DFT results

Within r2SCAN+U, Mo3TiSr4O12 in P2/m is found to have an electrons per atom (filled shells, Ti 3d) of 2.0, a band centre from the valence band top (filled shells, Ti 3d) of -4.54 eV, an electrons per atom (filled shells, Mo 4d) of 3.8, a band centre from the valence band top (filled shells, Mo 4d) of -4.13 eV, an electrons per atom (filled shells, O 2p) of 5.1 and a band centre from the valence band top (filled shells, O 2p) of -3.94 eV.

Pt6Sr2BP in R-3m was studied in r²SCAN, where its interband ε2 (0.5 eV) equals 63, its interband ε2 (0.75 eV) equals 59, its interband ε2 (1 eV) equals 39, its interband ε2 (1.25 eV) equals 26, its interband ε2 (1.5 eV) equals 24 and its interband ε2 (2 eV) equals 17.